We ran r²SCAN+rVV10 shifted to the HSE06 gap on tetragonal BaSnF4 and found that its no(589 nm) is 1.84 and its refractive index at 589 nm for light polarized along c is 1.75.

When monoclinic CdAu2Sn [Pm, No. 6] (on the lattice of MgAu2Sn) is calculated with optB86b-vdW, the density of electronic states g(E) within roughly 0.2 eV on either side of the Fermi level is 0.315 states/eV per atom and the Fermi velocity averaged over the Fermi surface is 9.311 10⁵ m/s.